Simulation summary

TiNbAl2 (P4/mmm) was studied in PBEsol+DMFT, where its calculated band gap equals 0.00 eV.

Sc3N2 (R-3m) was studied in r2SCAN, where its bulk modulus equals 123 GPa.

BaMg5 (F-43m) was studied in r2SCAN, where its mean Bader basin volume (Ba) equals 31.7 Å³ and its mean Bader basin volume (Mg) equals 28.0 Å³.

SrMgGaSn2 (I-4m2) was studied in r2SCAN, where its interband ε2 (0.5 eV) equals 19, its interband ε2 (0.75 eV) equals 16, its interband ε2 (1 eV) equals 21, its interband ε2 (1.25 eV) equals 22, its interband ε2 (1.5 eV) equals 22 and its interband ε2 (2 eV) equals 23.